Computed values

Formula  Space group  Method  Result  expt.
Rb3Ce2PuTe6  C2/m  r2SCAN+rVV10  cerium site moment -1.04 Bohr magnetons; plutonium site moment 4.98 Bohr magnetons  -
ZnSe  P42/mnm  r2SCANh  calculated VBM–CBM gap 2.61 eV  ZnSe (cubic, F-43m): band gap = 2.67 eV (300 K)